Computed values

KNa2As in Pmmn by PET-OMat-S (machine-learned potential) → cell volume V (8 atoms) 245.9 Å³
Mg5Ag2Zn5 in Pm by PET-OMAD-S (machine-learned potential) → cell volume V 209.8 Å³, number of formula units Z 1